Simulation summary

According to DFT-r2SCAN, Cu₄PdSr₂Ge₃ (space group P4̄m2, #115) has a bulk elastic modulus of 85 GPa. According to r2SCAN+U shifted to the HSE06 gap, CrFeO₃ (space group R3̄, #148) has an absorption threshold for vertical transitions at α = 1 μm⁻¹ of 2.84 eV, a calculated absorption onset energy minus bandgap of 0.09 eV, an absorption threshold for vertical transitions at α = 10 μm⁻¹ of 3.05 eV, an optical absorption coefficient for vertical transitions at a wavelength of 589 nm of 0.00 per μm and a theoretical maximum power conversion efficiency of a 0.5 μm thick solar cell from direct absorption of 6.3 %. According to PBEsol+SOC, the (100) surface of UNi2P2 (space group I4/mmm) (3.7 Å film) has a surface energy per unit area of 1.9 J/m^2. At the r2SCAN with spin–orbit coupling level, Fr3K2AgSb2 (space group R-3m) shows a VB spin splitting of 0.00 meV, a coefficient α of the SOC-induced valence-band spin splitting of 0.00 eV Å, a spin-splitting energy ΔE (CB) of 0.00 meV and a spin-splitting coefficient α for conduction electrons of 0.00 eV Å. At the DFT-r2SCAN level, Ba2Au4AlGe3 (space group P-4m2) shows a number of 5p electrons per barium atom in filled states of 6.0, an E_F-referenced center of mass of the occupied Ba 5p partial DOS of -13.35 eV, a number of 5d electrons per gold atom in filled states of 9.6, an E_F-referenced center of mass of the occupied Au 5d partial DOS of -4.98 eV, a number of 3p electrons per aluminum atom in filled states of 2.3 and an E_F-referenced center of mass of the occupied Al 3p partial DOS of -3.17 eV. At the DFT-HSE06 level, the N-H pair (N_O–Hᵢ) in romarchite (tin monoxide) (remark: shallow levels aren't counted) shows a charge state stable across the entire band gap of 0 e. According to DFT-r2SCAN, Pt₃MgY₂Ge₄ (space group P4̄m2, #115) has a ρλ along the worst axis of 23.5 ×10⁻¹⁶ Ω m². At the r2SCAN+rVV10 level, C₄H₈Br₄STe (space group P1̄, #2) shows a Pugh's ratio B/G of 2.21, a longitudinal acoustic velocity of 2.40 km/s, a shear wave velocity of 1.28 km/s, a v_m of 1.42 km/s, a Debye temperature of 168 K and a κ_min of 0.43 W m⁻¹ K⁻¹. According to r2SCAN+D3(BJ)-ATM, wurtzite magnesium telluride (space group P6₃mc, #186) has a min. optical phonon freq. at Γ (imag. as negative) of 40.51 cm⁻¹, an average electronic part of the relative permittivity of 4.960, an isotropically averaged refractive index n(λ → ∞) of 2.227 and a birefringence Δn (n_e − n_o) of 0.022. According to r2SCAN+rVV10 shifted to the HSE06 gap, Sr(ClO₂)₂ (strontium chlorite) (space group Ccce, #68) has a refractive index n (λ → ∞) of 1.75, a clamped-ion dielectric permittivity ε(∞) of 3.06, a real refractive index (589 nm) of 1.77, a long-wavelength Δn of 0.101, an optical anisotropy Δn (589 nm) of 0.108 and an Abbe number (ν_d) of 47. According to r2SCAN+rVV10, CsIBrF (space group I4/mmm, #139) has a conduction-band effective mass of 0.38 m0. At the HSE06 with spin–orbit coupling level, hole transport in K₂PdCl₄ (potassium tetrachloropalladate(II)) (space group P4/mmm, #123) shows a Seebeck coefficient (1e+18 cm⁻³ doping, 900 K) of 828 μV K⁻¹, a Seebeck coefficient (1e+19 cm⁻³ doping, 900 K) of 629 μV K⁻¹, a Seebeck coefficient (1e+20 cm⁻³ doping, 900 K) of 430 μV K⁻¹ and a Seebeck coefficient (1e+21 cm⁻³ doping, 900 K) of 229 μV K⁻¹. According to PBEsol+SOC, AuV (space group R3̄m, #166) (remark: doubtful: it includes the strain energy of another functional's geometry) has an E − E(P21/m) of 169.2 meV per atom. At the DFT-PBEsol level, Nb2GaC MAX phase (space group P63/mmc) (+1.5% biaxial strain in the (0001) plane) shows a volume per atom of 14 Å³/atom. At the DFT-r2SCAN level, MoY₂N₄ (space group Imma, #74) shows a theoretical density of 5.42 g/cm^3, a signed distance to the hull of all other phases (positive above) of 72 meV per atom and a cohesive energy of 6.00 eV atom⁻¹. According to DFT-HSE06, a two-dimensional structure of MoWS₃Se (-2% in-plane uniaxial strain perpendicular to the shortest lattice vector) has a unit cell dimension a of 3.201 angstrom, a lattice parameter b of 5.406 angstrom, an average nearest-neighbor distance of 2.396 angstrom, a z_max − z_min of the atomic positions of 3.272 angstrom, a min. W–1NN distance of 2.374 angstrom and a d_max from W to its first coordination shell of 2.501 angstrom. At the r2SCAN+rVV10 level, C₉H₁₈Cu₂N₇ (space group P1̄, #2) shows a m*_h (19° off [101̄]) of 7.4 m0, an effective mass of holes at 15° to the ac-plane normal of 15 m0 and a m*_h (17° off [101]) of 47 m0. At the DFT-r2SCAN level, VCr₂Te₄ (space group C2/m, #12) shows a mean Bader effective charge Q_B of Cr of 1.00 e, a mean Bader effective charge Q_B of V of 1.10 e and a mean Bader effective charge Q_B of Te of -0.77 e. At the r2SCAN with spin–orbit coupling level, electrons in PtGe2Te2Se2 (space group C2/m) (remark: The undoped crystal's own electrons and holes change the coefficient by 10 μV/K or more up to 10¹⁸ per cm³ at 300 K, up to 10¹⁹ at 600 K and up to 10²⁰ at 900 K, and the second set's often at heavier doping and lower temperature too. Those values hang on the gap, and on giving electrons and holes the same relaxation time. r2SCAN usually makes a gap too narrow. HSE06 gives these bands a gap of 0.40 eV) shows a maximum PF/τ at 300 K with a Seebeck coefficient of at least 100 μV/K in magnitude of 10 ×10¹⁰ W/(m K² s). According to DFT-PBEsol, Ga₄PdPtSc₂(010) surface (space group Amm2, #38) (10.6 Å thick film) has a WF of 4.4 eV. According to DFT-r2SCAN, ZrRuGa5 (space group P4/mmm) has an intensity reflection coefficient at 450 nm of 45 %, an intensity reflection coefficient at 550 nm of 45 %, an intensity reflection coefficient at 633 nm of 51 % and an intensity reflection coefficient at 650 nm of 51 %. According to DFT-r2SCAN, PdNi₅Fe₆ (space group Cmmm, #65) has a Fe 3d PDOS at E_F (states/eV/Fe atom) of 0.63, a Ni 3d PDOS at E_F (states/eV/Ni atom) of 0.38 and a Pd 4d PDOS at E_F (states/eV/Pd atom) of 0.19. According to r2SCAN, with HSE06's ε∞, Cu2MnSiS4 (space group I-4) has a max. k_t² of 0.3 %, a highest longitudinal piezoelectric g constant of 34.4 mV m/N, a largest ratio of the squared effective piezoelectric coefficient e31,f to the absolute permittivity of 0.7 GPa and a maximum thickness-shear mode (TSM) coupling k² of 1.2 %. According to DFT-r2SCAN, KMoO₆I (space group P2₁/c, #14) has a dimensionless Fröhlich hole–phonon coupling constant of 6.90 and an average LO phonon energy of 48 meV.